Crystal, Space group, Case, Method, Longest distance from Cs to its first shell of neighbours [Å], Strain normal to the (010) plane [%]
orthorhombic cesium cadmium sulfide Cs2CdS2, "Ibam, no. 72", +1.6% equibiaxial strain in (010), r²SCAN, 4.208, -1.123